We ran r2SCAN+rVV10 on SrLaTe2 in R-3m and found that its magnitude of e²qQ/h at the La site is 1.81 MHz, its highest zero-field quadrupole resonance frequency of the La nuclei is 0.389 MHz, its main component V_zz of the EFG tensor at Te is 0.33 ×10²¹ V/m² and its η_Q(Te) is 0.00.